η-AuSn4 (Ccce), +1.6% uniaxial strain along [100], other dimensions held | r2SCAN meta-GGA | average nearest-neighbor distance ⟨d_NN⟩: 2.906 Å | d_min(Sn–first shell): 2.906 Å | maximum distance from Sn to its first-shell neighbors: 3.088 Å
La3WO6(BO3) (P63) | r2SCAN meta-GGA | lanthanum 5d occupation number per atom: 1.1 | occupied La 5d band center relative to the valence band maximum: -2.50 eV | lanthanum 4f occupation number per atom: 0.2 | occupied La 4f band center relative to the valence band maximum: -1.46 eV | tungsten 5d occupation number per atom: 3.0 | occupied W 5d band center relative to the valence band maximum: -3.95 eV
AgNiZr (P4/nmm, #129) | r2SCAN meta-GGA | minimum Zr–Ni interatomic distance: 2.56 Å | smallest silver–silver separation d_min: 2.82 Å
Ca2Pd9Sr (R-3m, #166) | r2SCAN meta-GGA | volume-normalised absorption cross-section of a small spherical particle in water over 400–700 nm: 21 μm²/μm³ | volume-normalised absorption cross-section of a small spherical particle in water over 700–1350 nm: 5.1 μm²/μm³
B2F10HPr (001) surface (P21/m, #11), terminated by a half layer of F, with F beneath | r2SCAN meta-GGA | out-of-plane displacement of outer fluorine atoms (positive away from the slab centre): 0.62 Å
MoNb5 (Cmmm, #65) | HSE06 hybrid DFT | calculated band gap: 0.00 eV
Cl7CsSb2 (P-1, #2) | r²SCAN+rVV10 | calculated band gap: 3.55 eV
Ag2O6SnTe (C2/m, #12) | r²SCAN + spin-orbit coupling | valence-band spin splitting: 0.00 meV | α (VB spin splitting): 0.00 eV Å | spin splitting of the conduction band: 0.00 meV | conduction-band spin-splitting coefficient α: 0.00 eV Å
Ca2Si5N8 (P21) | r2SCAN meta-GGA | modulus of rigidity (G): 90.4 GPa | modulus of elasticity: 225 GPa | ν: 0.24 | ρ: 3.14 g/cm^3 | bulk modulus −V(∂P/∂V): 142 GPa | universal elastic anisotropy index: 0.57
C13H20Br2N4Ni (P-1, #2) | r²SCAN+rVV10 | saturation magnetization: 0.060 T
Fe5Ni6Zn (Immm, #71) | r2SCAN meta-GGA | formation energy per atom: -0.10 eV per atom
D0a NbNi3 | r2SCAN meta-GGA | percent a-axis strain at 1% volumetric strain: 0.34 | Δb/b (%) per 1% ΔV/V: 0.34 | per cent change in c-axis length for a unit-cell volume change of 1 per cent: 0.33
weberite-type Dy3O7Ta (C2221, #20) | r2SCAN meta-GGA (remark: signs depend on the cell's orientation) | second-harmonic generation coefficient d14: -0.18 pm/V
AsKNa2S4 (I-42m, #121) | r²SCAN+rVV10 | principal component of the electric field gradient at the sulfur site: 22.1 ×10²¹ V/m² | quadrupole asymmetry parameter for sulfur: 0.02 | absolute value of eQV_zz/h at the sulfur nucleus: 37.1 MHz | highest pure quadrupole resonance frequency of sulfur: 18.5 MHz
AgCN (R3m, #160) | r²SCAN+rVV10 | mean Bader effective charge Q_B of Ag: 0.59 e | mean Bader effective charge Q_B of C: 0.87 e | mean Bader effective charge Q_B of N: -1.46 e
Sr2AuIn8 (P4/mmm) | r2SCAN meta-GGA | mean Bader effective charge Q_B of Sr: 1.25 e | mean Bader effective charge Q_B of Au: -1.10 e | mean Bader effective charge Q_B of In: -0.17 e
F6InRbSn (P1, #1) | HSE06 hybrid DFT | calculated band gap: 5.05 eV
La5Sn3 (211) surface (I4/mcm, #140), La-terminated, with La beneath | r2SCAN meta-GGA | magnetic moment within the atomic spheres of the uppermost La atoms: 0.33 μ_B
Br2ORb4 (I4/mmm, #139) | SevenNet-0 (machine-learned potential) | formation energy per atom: -1.49 eV per atom
WAlSi (Fdd2) | r2SCAN meta-GGA | resistivity × MFP, worst axis: 19.5 ×10⁻¹⁶ Ω m²
Cu2FeSiS4 (I-42m) | r2SCAN meta-GGA | Cu RMS displacement per axis at 298 K: 0.117 Å | Fe RMS displacement per axis at 298 K: 0.101 Å | Si RMS displacement per axis at 298 K: 0.083 Å | S RMS displacement per axis at 298 K: 0.090 Å
PrMo6Se8 (R-3) | r2SCAN meta-GGA | modulus of rigidity (G): 38.1 GPa | modulus of elasticity: 97.9 GPa | ν: 0.28 | ρ: 7.06 g/cm^3 | bulk modulus −V(∂P/∂V): 72.8 GPa | universal elastic anisotropy index: 0.64
Co3InS2Sn (R-3m, #166), H in an interstitial position (H_{i}) | r²SCAN with HSE06 band edges | donor level (+/0) above E_v: 0.41 eV | donor level (+/0) below E_c: 0.31 eV
B2CCu2NY2 (P4mm, #99) | r2SCAN meta-GGA | mean Y Bader volume: 13.2 Å3 | mean Cu Bader volume: 12.6 Å3 | mean B Bader volume: 7.7 Å3 | mean C Bader volume: 16.4 Å3 | mean N Bader volume: 14.4 Å3